DFT results

## Pd3Cu2In intermetallic (space group Cmmm, orthorhombic)
SevenNet-l3i5 (machine-learned potential) results
remark: doubtful: it relaxed to a cell whose proportions differ from the given one's by over 8%
unit cell volume (Z = 4): 360.7 Å³

## tantalum molybdenum oxide TaMo2O8 (space group C2/m, monoclinic)
MACE-MPA-0 (machine-learned potential) results
unit cell volume (Z = 2): 362.8 Å³

## TaFeAl10 intermetallic (space group P312, trigonal)
PBEsol results
unit cell volume: 180.9 Å³
number of formula units Z: 1

## BaSrNi4 intermetallic (space group Immm, orthorhombic)
HSE06 results
unit cell volume (12 atoms): 248.1 Å³
volume per atom: 20.68 Å³

## LiO (space group Pnma)
PBEsol results
unit cell volume: 129.0 Å³
number of atoms in the cell: 16
volume per atom: 8.065 Å³

## magnesium manganese niobium oxide Mg2MnNb2O8 (space group C2/c, monoclinic)
r2SCAN results
unit cell volume (Z = 4): 588.1 Å³

## SeS2 (space group C2, monoclinic)
PET-OMat-S+D3(BJ) (machine-learned potential) results
unit cell volume (6 atoms): 142.1 Å³

## Hf6RhAs2 (space group P-62m)
r2SCAN results
unit cell volume: 173.1 Å³
number of atoms in the cell: 9

## beryllium cadmium sulfide BeCd4S5 (space group R3m, rhombohedral)
PBEsol results
unit cell volume (hexagonal axes): 680.1 Å³
number of formula units Z: 3
volume per atom: 22.67 Å³

## Li2HgCl4 (space group I-42m)
LDA results
unit cell volume (14 atoms): 308.3 Å³

## Ba3CaP2O (space group P4/mmm)
PBE results
unit cell volume (Z = 1): 240.8 Å³

## LaCoAlCmO6 (space group R3, rhombohedral)
r2SCAN results
unit cell volume (hexagonal axes, 30 atoms): 323.1 Å³
volume per atom: 10.77 Å³

## TaTi2SiGe5 (space group C2, monoclinic)
PBEsol results
unit cell volume: 275.0 Å³
number of formula units Z: 2

## lithium lanthanum bismuth oxide LiLaBi2O7 (space group I-4m2, tetragonal)
LDA results
unit cell volume (22 atoms): 318.7 Å³

## Mg2ZnCd3O6 (space group Cm)
PBEsol results
unit cell volume: 333.4 Å³
number of atoms in the cell: 24
volume per atom: 13.89 Å³

## Cd2HgBeS4 (space group R3m)
r2SCAN results
unit cell volume (hexagonal axes): 546.5 Å³
number of formula units Z: 3